Calculations on Cd2Zn4S2TeSe3 (space group Cm) (-2% uniaxial strain along [001]) with Stillinger-Weber (force field) yield an E_strained − E_unstrained of 2.923 meV/atom and an axial stress under uniaxial loading (tensile positive) of -1.893 GPa.
Calculations on amorphous silicon boron aluminum oxide (B/(Si+B+Al) = 0.23, Al/(Si+B+Al) = 0.22) with r2SCAN+rVV10 (remark: a learned potential made the glass; the cells have voids; this method failed its lab check; its conductivities tend to be low) yield an AF thermal conductivity at 100 K of 0.405 W/mK, an AF thermal conductivity at 150 K of 0.562 W/mK, an AF thermal conductivity at 200 K of 0.675 W/mK, an AF thermal conductivity at 250 K of 0.757 W/mK, an AF thermal conductivity at 400 K of 0.907 W/mK and an AF thermal conductivity at 500 K of 0.961 W/mK.
Calculations on AlAu5Mg2 (space group Pbam, no. 55) with r2SCAN meta-GGA yield a principal EFG component V_zz at the Mg site of 0.27 ×10²¹ V/m², a magnesium electric field gradient (EFG) asymmetry parameter of 0.30, an absolute value of eQV_zz/h at the magnesium nucleus of 1.31 MHz, a highest NQR transition frequency for Mg of 0.387 MHz, a principal EFG component V_zz at the Al site of 1.07 ×10²¹ V/m² and an aluminum electric field gradient (EFG) asymmetry parameter of 0.66.
Calculations on tungsten substituting for titanium in AlTi2Sr3O9 (space group P-3m1, no. 164) (1 of 6 replaced) with r2SCAN+D3(BJ) yield a near-Fermi-level density of states (DOS, window half-width ≈ 0.4 eV) of 0.252 states/eV per atom.
With r2SCAN meta-GGA, we obtain for Ru2BaBGe2 (space group P4/mmm, no. 123) a calculated energy band gap of 0.00 eV.
With r2SCAN meta-GGA, we obtain for W3PuK2O12 (space group R-3m, no. 166) a Pu spin moment magnitude (with SOC) of 3.31 Bohr magnetons.
Calculations on Sr2CuTaO6 (space group C2/m) with r2SCAN meta-GGA yield an absolute value of eQV_zz/h at the copper nucleus of 103 MHz, a highest NQR transition frequency for Cu of 51.8 MHz, a principal EFG component V_zz at the Ta site of -34.3 ×10²¹ V/m², a tantalum electric field gradient (EFG) asymmetry parameter of 0.16, an absolute value of eQV_zz/h at the tantalum nucleus of 2632 MHz and a highest NQR transition frequency for Ta of 563 MHz.
Calculations on AuK2Br2Cl2 (space group Fmmm, no. 69) with r2SCAN+rVV10 yield a K 3p orbital occupancy per atom of 6.0, a barycentre of the filled part of the K 3p band referenced to the valence band edge E_v of -13.18 eV, an Au 5d orbital occupancy per atom of 9.4, a barycentre of the filled part of the Au 5d band referenced to the valence band edge E_v of -3.87 eV, a Br 4p orbital occupancy per atom of 5.5 and a barycentre of the filled part of the Br 4p band referenced to the valence band edge E_v of -2.49 eV.